Simulation summary

r²SCAN gives Bi2O3 (P-3m1) a cell volume V (5 atoms) of 76.82 Å³.
PET-OMAD-S (machine-learned potential) predicts that ordered In0.5Ga0.5P0.5As0.5 (No. 156) has a cell volume of 288.9 Å³ and a number of atoms in the cell of 12.
r²SCAN gives FeNiF6 (No. 14) a cell volume V of 184.0 Å³ and a number of formula units Z of 2.
GGA-PBEsol predicts that BaCs2Cl2Br2 (No. 139) has a unit cell volume of 623.8 Å³ and a number of formula units Z of 2.